Simulation summary

compound & theory & remark & result \\
\hline
P63/mmc Hf(0001) on P4/mmm TiAl(101) & r2SCAN+rVV10 & - & work of separation W$_{sep}$ 3.73 J m-2; minimum interfacial distance 2.73 angstrom; ΔΦ (Hf relative to TiAl) 0.117 eV \\
Nb$_3$Sn(110)/Dy$_2$O$_3$(110) & r2SCAN+rVV10 & this method failed a lab check: work of separation & work of separation W$_{sep}$ 2.22 J m-2 \\
In(101)/Bi$_2$Se$_3$(0001) & r2SCAN+rVV10 & this method failed a lab check: work of separation & work of separation W$_{sep}$ 0.46 J m-2 \\
Fm-3m Ir(100) on P4/nmm WO3(001) & r2SCAN+rVV10 & this method failed a lab check: work of separation & work of separation W$_{sep}$ 0.998 J m-2 \\
AlN(0001)B/6H SiC(0001)A, fit 3 & r2SCAN+rVV10 & - & ideal work of separation 7.21 J m-2; minimum distance across the interface 1.82 angstrom; interfacial dipole -1.73 eV \\
Cd(0001) on Ga-ended Ti2GaC(0001) (211 MAX structure) & r2SCAN+rVV10 & - & work of separation W$_{sep}$ 1.54 J m-2; min(W$_{sep}$, 2γ_metal) 0.92 J m-2; contact angle 0 degrees; interface spacing 2.44 angstrom \\
BaBr$_2$(001)/cubic ZrO$_2$(111) & r2SCAN+rVV10 & - & work of separation W$_{sep}$ 0.51 J m-2; minimum interfacial distance 2.55 angstrom; interfacial dipole -0.22 eV \\
W$_2$C(010)/KAgO(110) & r2SCAN+rVV10 & this method failed a lab check: work of separation & work of separation W$_{sep}$ 2.64 J m-2 \\